DFT results

r²SCAN+U gives Mn₂InTaO₆ (space group R3, no. 146) a total spin moment of 0.00 μB/formula unit.
PBE predicts that AgV₃O₇ (space group C2, no. 5) has a total magnetic moment of 2.00 μB/formula unit.
r²SCAN+rVV10 predicts that La2ZnBi4 (space group P-4m2) has a total spin moment of 0.00 μB per formula unit.
r2SCAN gives MgHf₂N₃ (space group Pnma, no. 62) a net magnetic moment of 0.00 μB per formula unit.
HSEsol predicts that K₂RuF₆ (space group P3̄m1, no. 164) (remark: other calculations of this phase find no net moment) has a magnetic moment per formula unit of 2.00 μB.
r²SCAN+rVV10 gives CsSb₄O₆Cl (space group P6/mmm, no. 191) a total magnetic moment per formula unit of 0.00 μB.
r2SCAN gives Yb2GeS4 (space group P21/m) a total spin moment of 0.00 μB per formula unit.
r2SCAN predicts that BaCu₃V₄O₁₂ (space group R3̄, no. 148) (remark: another spin order may be lower) has a total magnetic moment of 1.0 μB per formula unit.
rev-vdW-DF2 predicts that NaZnN (space group P6₃/mmc, no. 194) has a total spin moment of 0.00 μB per formula unit.
r²SCAN+D4 predicts that RhSbSe (space group P2₁3, no. 198) has a total spin moment of 0.00 μB/formula unit.
PBEsol+SOC gives Zr₂VFe₃ (space group R3̄m, no. 166) (remark: doubtful: the result may owe much to the strain of another method's geometry) a total magnetic moment of 3.17 μB per formula unit.
PBE gives Ta3Te (space group Pm-3n) a total magnetic moment per formula unit of 0.00 μB.